First-principles data

According to PBEsol, In2Al4P3As3 (P3m1) has a cell volume V of 279.5 Å³ and a number of atoms in the cell of 12.
At the HSE06 level, Au<sub>3</sub>RuLa<sub>4</sub> (Pmm2, orthorhombic) shows a cell volume V (Z = 1) of 214.6 Å³.
At the EAM (force field) level, Mo<sub>3</sub>W<sub>4</sub> (Fmm2, orthorhombic) shows a cell volume V (Z = 4) of 442.6 Å³.
At the HSE06 level, Ag2CdGeTe4 (I-4) shows a cell volume V (16 atoms) of 519.6 Å³.
At the r2SCAN+D3(BJ) level, Bi3SbS2Te4 (Cm) shows a cell volume V (Z = 2) of 626.0 Å³.
According to optPBE-vdW, TiTa2V3C3 (P3m1) has a cell volume V of 111.7 Å³, a number of formula units Z of 1 and a volume per atom of 12.42 Å³.
According to PBEsol, layered perovskite strontium pyroniobate (Cmc2<sub>1</sub>, orthorhombic) has a cell volume V (Z = 4) of 602.7 Å³.
At the r2SCAN+rVV10 level, SnCdGeAsP (P1, triclinic) shows a cell volume V of 257.4 Å³, a number of atoms in the cell of 10 and a volume per atom of 25.74 Å³.
According to N12, Cd<sub>3</sub>Nb (Pm-3m, cubic) has a cell volume V (4 atoms) of 77.33 Å³.
At the PBE level, K<sub>2</sub>Ge<sub>2</sub>CS (P3m1, trigonal) shows a cell volume V (Z = 1) of 129.4 Å³.
According to PBEsol, TiTaMo2O6 (R3) has a cell volume V (hexagonal axes) of 318.9 Å³ and a number of formula units Z of 3.
At the B1WC level, lithium aluminum disulfide (LiAlS<sub>2</sub>) (R-3m, rhombohedral) shows a cell volume V (hexagonal axes) of 228.5 Å³, a number of atoms in the cell of 12 and a volume per atom of 19.05 Å³.
According to PBEsol, NaCl-type gallium telluride has a cell volume V of 195.3 Å³ and a number of atoms in the cell of 8.
According to PET-OMAD-S (machine-learned potential), chalcopyrite-type CuPN<sub>2</sub> has a cell volume V (16 atoms) of 151.2 Å³.
According to r2SCAN, SnPdGd (Pnma, orthorhombic) has a cell volume V of 269.8 Å³, a number of atoms in the cell of 12 and a volume per atom of 22.48 Å³.
According to PBEsol, AlZr<sub>4</sub>SiC<sub>2</sub> (P-6m2, hexagonal) has a cell volume V (8 atoms) of 131.3 Å³.
At the HSE06 level, indium monoxide (InO) (Pbca, orthorhombic) shows a cell volume V of 317.8 Å³, a number of formula units Z of 8 and a volume per atom of 19.86 Å³.
According to r2SCAN+rVV10, ScCu<sub>2</sub>Te<sub>3</sub> (C2/m, monoclinic) has a cell volume V of 590.6 Å³, a number of atoms in the cell of 24 and a volume per atom of 24.61 Å³.
According to r2SCAN0, B1 sodium chloride has a cell volume V (8 atoms) of 175.4 Å³ and a volume per atom of 21.92 Å³.
According to r2SCAN+rVV10, Ga2O3 (R3m) has a cell volume V (hexagonal axes) of 151.8 Å³ and a number of atoms in the cell of 15.
At the vdW-DF3-opt1 level, AlSCl (R3m, rhombohedral) shows a cell volume V (hexagonal axes) of 205.1 Å³, a number of atoms in the cell of 9 and a volume per atom of 22.79 Å³.
At the PBEsol level, Ga<sub>4</sub>Au<sub>5</sub>Sb<sub>3</sub> (R-3m, rhombohedral) shows a cell volume V (hexagonal axes, 36 atoms) of 760.0 Å³.
According to PBE+U, Fe<sub>4</sub>NiCdO<sub>8</sub> (R3m, rhombohedral) has a cell volume V (hexagonal axes, Z = 3) of 485.1 Å³ and a volume per atom of 11.55 Å³.
At the PBEsol level, NbTaZr<sub>2</sub>Si<sub>4</sub> (P2/m, monoclinic) shows a cell volume V of 141.9 Å³ and a number of atoms in the cell of 8.
At the MACE-MPA-0 (machine-learned potential) level, Ba3HfZr2O9 (Cmmm) shows a cell volume V of 457.1 Å³ and a number of atoms in the cell of 30.
At the HSE06 level, W<sub>2</sub>Fe<sub>2</sub>O<sub>9</sub> (C2/c, monoclinic) shows a cell volume V of 626.6 Å³, a number of atoms in the cell of 52 and a volume per atom of 12.05 Å³.
At the SevenNet-l3i5 (machine-learned potential) level, anti-CdCl2-type caesium oxide (R-3m, rhombohedral) shows a cell volume V (hexagonal axes) of 325.9 Å³ and a number of formula units Z of 3.
According to PBEsol, c-silicon has a cell volume V of 160.3 Å³, a number of atoms in the cell of 8 and a volume per atom of 20.04 Å³.
At the PBE level, Lu<sub>4</sub>O<sub>4</sub>SeS (P2/m, monoclinic) shows a cell volume V (10 atoms) of 161.2 Å³.
According to MACE-MPA-0 (machine-learned potential), WGeSi (P4mm, tetragonal) has a cell volume V (Z = 4) of 172.5 Å³ and a volume per atom of 14.37 Å³.
At the r2SCAN+D3(BJ)-ATM level, HgCaSrF<sub>6</sub> (Imm2, orthorhombic) shows a cell volume V of 260.9 Å³, a number of atoms in the cell of 18 and a volume per atom of 14.50 Å³.
According to PBEsol, VTi<sub>4</sub>ZrN<sub>6</sub> (P3m1, trigonal) has a cell volume V (Z = 1) of 114.6 Å³.